Calculated properties

| compound | method | E_rel (start = 0) [eV] |
|---|---|---|
| Si: silicon with 2 Pt and 2 H added, structure fcfb01 | PBEsol | -1.29 |